Calculated properties

Calculations on Pd₂La₂GeSb (P-6m2, no. 187) with r²SCAN yield a states at the Fermi level of 0.48 per eV per atom.

With r²SCAN+rVV10, we obtain for Ag₃Br₃Cl₂ (Cm, no. 8) a states at the Fermi level of 0.17 per eV per atom.

With r²SCAN+U, we obtain for MnAsO₂ (P-1, no. 2) a states at the Fermi level of 0.28 per eV per atom.

Calculations on GaFe₄Y₄ (C2/m, no. 12) with r²SCAN yield a states at the Fermi level of 0.68 per eV per atom.

With r²SCAN, we obtain for Au8Ga2Ge (C2/m) a states at the Fermi level of 0.28 per eV per atom.

Calculations on AuTi₄GeC₂ (P-6m2, no. 187) with r²SCAN yield a states at the Fermi level of 0.59 per eV per atom.

Calculations on RhCo₃ (Pm-3m, no. 221) with r²SCAN yield a states at the Fermi level of 0.81 per eV per atom.

Calculations on Cu₅Rh (Cmmm, no. 65) with r²SCAN yield a states at the Fermi level of 0.43 per eV per atom.

Calculations on Ru₂HfSc₂ (Cmmm, no. 65) with r²SCAN yield a states at the Fermi level of 0.40 per eV per atom.

Calculations on Pd₅Fe₂V (Pbam, no. 55) with r²SCAN yield a states at the Fermi level of 0.66 per eV per atom.

Calculations on BaIr2O6 (R3) with r²SCAN yield a states at the Fermi level of 0.29 per eV per atom.

With r²SCAN, we obtain for Au₃AgCu (C2/m, no. 12) a states at the Fermi level of 0.29 per eV per atom.

Calculations on Fe₄CeB₄ (P4₂/n, no. 86) with r²SCAN yield a states at the Fermi level of 0.88 per eV per atom.

With r²SCAN, we obtain for AgZr₆Sb₂ (P-62m, no. 189) a states at the Fermi level of 0.75 per eV per atom.

With r²SCAN+rVV10, we obtain for BiAg₂GeSe₄ (Pmn2₁, no. 31) a states at the Fermi level of 0.23 per eV per atom.

Calculations on L12 Rh₃Ta (Pm-3m, no. 221) with r²SCAN yield a states at the Fermi level of 0.47 per eV per atom.